Computed values

rhombohedral Hf₂LiMgRh₄ [#166] by DFT (r2SCAN) -> partial DOS of Hf 5d states at EF per eV and Hf atom 0.52, partial DOS of Rh 4d states at EF per eV and Rh atom 0.15